At the HSE06 hybrid DFT level, indium gallium aluminum phosphide (InGaAl2P4) (space group I-42m, tetragonal) shows a calculated widest DOS gap near the Fermi level E_F of 2.337 eV and a calculated occupied-unoccupied gap of 2.337 eV.
According to HSE06 hybrid DFT, Ag replacing Ni (Ag_{Ni}) in nickel orthosilicate spinel (1 out of 8) has a calculated widest DOS gap near the Fermi level E_F of 1.850 eV, a calculated occupied-unoccupied gap of 1.272 eV, a total magnetic moment per cell of 15 μ_B and a highest spin magnetic moment among all atomic sites of 1.749 μ_B.
According to HISS, Ge replacing Pb (Ge_{Pb}) in lead titanium oxide (PbTi3O7) (space group P21/m, monoclinic) (1 out of 4) has a calculated widest DOS gap near the Fermi level E_F of 3.061 eV and a calculated occupied-unoccupied gap of 3.061 eV.
At the r²SCAN0 level, the neutral Ta vacancy (V_{Ta}) (site 1 of 2) in lutetium scandium tantalum oxide (LuScTa2O8) (space group P2, monoclinic) (periodic cell with 24 atoms) shows a calculated widest DOS gap near the Fermi level E_F of 3.187 eV, a calculated occupied-unoccupied gap of 1.712 eV, a total magnetic moment per cell of 1 μ_B and a highest spin magnetic moment among all atomic sites of 0.239 μ_B.
At the HISS level, Zn substituting for Al in WAlO4 (space group C2/m) (16.7% Zn) (remark: doubtful: the cell isn't fully relaxed) shows a calculated widest DOS gap near the Fermi level E_F of 2.670 eV, a calculated occupied-unoccupied gap of 2.670 eV, a total magnetic moment per cell of 1 μ_B and a highest spin magnetic moment among all atomic sites of 0.498 μ_B.
According to HSE06 hybrid DFT, Cd3Ga2GeO8 (space group Cm, monoclinic) has a calculated widest DOS gap near the Fermi level E_F of 2.080 eV and a calculated occupied-unoccupied gap of 2.080 eV.
At the evGW@r²SCAN level, Cl substituting for Se (next to 1 Si and 1 Sn) in SnGe2SiSe8 (space group P2) (1 in 16) shows a calculated widest DOS gap near the Fermi level E_F of 1.359 eV and a calculated occupied-unoccupied gap of 1.359 eV.
At the r²SCANh level, Fe replacing Sn (Fe_{Sn}) in orthorhombic strontium stannate (space group Pnma, orthorhombic) (1 out of 8) shows a calculated widest DOS gap near the Fermi level E_F of 1.380 eV, a calculated occupied-unoccupied gap of 0.993 eV, a total magnetic moment per cell of 4 μ_B and a highest spin magnetic moment among all atomic sites of 3.457 μ_B. In the lab, undoped SrSnO3 (orthorhombic perovskite, Pnma) shows a band gap of 4.27 eV (indirect).
At the DFT-LDA level, Pd substituting for Si in Mg2SiO4 (space group Cmc21) (25% Pd) (remark: doubtful) shows a calculated widest DOS gap near the Fermi level E_F of 1.841 eV. Experimentally, undoped Mg2SiO4 (forsterite, Pnma) has a band gap of 8.8 eV (298 K, approximate value).
At the TPSS level, cesium tin oxide (Cs2Sn2O3) (space group R-3m, rhombohedral) shows a calculated widest DOS gap near the Fermi level E_F of 1.140 eV and a calculated occupied-unoccupied gap of 1.140 eV.
According to HSE06 hybrid DFT, Hg replacing Ga (Hg_{Ga}) (site 2 of 2) in indium gallium aluminum antimonide (InGa2Al3Sb6) (space group Cm, monoclinic) (1 out of 6) has a calculated widest DOS gap near the Fermi level E_F of 0.909 eV and a calculated occupied-unoccupied gap of 0.000 eV.
According to DFT (PBEsol), Be substituting for Cu in stannite Cu2CdSiTe4 (space group I-42m) (1 in 8) has a calculated widest DOS gap near the Fermi level E_F of 0.361 eV and a calculated occupied-unoccupied gap of 0.000 eV.
At the r²SCANh level, sinoite (disilicon dinitride oxide) shows a calculated widest DOS gap near the Fermi level E_F of 6.438 eV and a calculated occupied-unoccupied gap of 6.438 eV.
According to HISS, potassium thallium telluride (KTlTe2) (space group I4/mcm, tetragonal) has a calculated widest DOS gap near the Fermi level E_F of 1.061 eV and a calculated occupied-unoccupied gap of 1.061 eV.
According to HSE06 hybrid DFT, Zn replacing In (Zn_{In}) in H2InAsO5 (space group P-1, triclinic) (1 out of 4) (remark: doubtful) has a calculated widest DOS gap near the Fermi level E_F of 2.262 eV.
At the HSE06 hybrid DFT level, KNa2ScBr6 (space group R3) shows a calculated widest DOS gap near the Fermi level E_F of 4.851 eV and a calculated occupied-unoccupied gap of 4.851 eV.